Calculated properties

We ran HSEsol on orthorhombic molybdenum triselenide (MoSe<sub>3</sub>) (space group Imma) and found that its unit cell volume (16 atoms) is 347.1 Å³ and its volume per atom is 21.70 Å³.
When CoPt3Ni2Si3 (space group P3m1) is calculated with MACE-MPA-0 (machine-learned potential), the unit cell volume (Z = 1) is 132.7 Å³.
When InB4P4Sb (space group I-4) is calculated with PET-OMat-S (machine-learned potential), the unit cell volume (20 atoms) is 303.9 Å³.
When rhombohedral Co<sub>6</sub>Nb<sub>7</sub> (space group R-3m) is calculated with GAM, the unit cell volume (hexagonal axes, Z = 3) is 559.6 Å³.
We ran r2SCAN on germanium-I and found that its unit cell volume is 182.6 Å³ and its number of atoms in the cell is 8.
We ran r²SCAN+rVV10 on monoclinic MnSb<sub>2</sub>Se<sub>4</sub> (space group C2/m) and found that its unit cell volume (Z = 4) is 731.4 Å³.
When orthorhombic MgPbSe<sub>4</sub>Sn<sub>2</sub> (space group Cmmm) is calculated with HSEsol, the unit cell volume is 403.3 Å³ and the number of formula units Z is 2.
We ran PBEsol on LuCeMgGe2 (space group Cmmm) and found that its unit cell volume is 435.0 Å³, its number of formula units Z is 4 and its volume per atom is 21.75 Å³.